First-principles data

compound	symmetry	case	method	remark	result
monoclinic copper(II) diselenite (CuSe$_{2}$O$_{5}$)	C2/c, #15	-	r²SCAN+rVV10	-	main component V$_{zz}$ of the EFG tensor at Cu -11.0 ×10²¹ V/m²; η$_{Q}$(Cu) 0.06; modulus of the copper nuclear quadrupole coupling e²Qq/h 58.5 MHz; highest nuclear quadrupole resonance frequency of copper 29.3 MHz; main component V$_{zz}$ of the EFG tensor at Se -39.4 ×10²¹ V/m²; η$_{Q}$(Se) 0.45
monoclinic KMnInBr$_{4}$	P2$_{1}$/m, #11	-	DFT-HSE06	-	calculated E$_{g}$ 4.00 eV
rhombohedral Mg$_{3}$Ni$_{2}$	R-3, #148	-	DFT-r2SCAN	-	colour parameter L* 80; CIE a* 6; CIE 1976 b* coordinate -3; C*$_{ab}$ 7
monoclinic C$_{24}$H$_{26}$Cl$_{2}$N$_{4}$O$_{12}$	P2/c, #13	-	r²SCAN+rVV10	-	first-neighbor distance r(H–O) 0.97 Å; first-neighbor distance r(H–N) 1.04 Å; first-neighbor distance r(C–H) 1.08 Å; first-neighbor distance r(C–O) 1.24 Å; NN C–C separation 1.38 Å; first-neighbor distance r(H–Cl) 2.09 Å
amorphous Si0.9Nd0.1O1.95 on GaN	-	-	r²SCAN with hybrid band edges	a learned potential made the glass; this method failed a lab check: barrier for electrons; 4f levels left out	ΔE$_{c}$ (barrier for electrons) 3.57 eV
leiteite zinc metaarsenite	-	N replacing O	the study of a defect (r²SCAN+rVV10, against HSE06's band edges)	-	E$_{form}$ (mid-gap Fermi level, growth conditions favoring the defect) 2.64 eV
rhombohedral Mo$_{2}$CdC	R3m, #160	-	PET-OMAD-S (machine-learned potential)	without LO-TO splitting	highest-frequency Γ mode without LO–TO splitting 629 cm⁻¹
chalcopyrite GaAlAs2	I-42d	-	DFT-r2SCAN	-	crystal density 4.49 g/cm3; cohesive energy (E$_{coh}$) 3.58 eV atom⁻¹